{"formula": "tetragonal Bi2OSe2", "sg": "P4/nmm, #129", "case": "carriers: holes", "xc": "hybrid DFT (HSE06)", "remark": "or more", "mh* in the heaviest direction (HSE06) [m_0]": 50}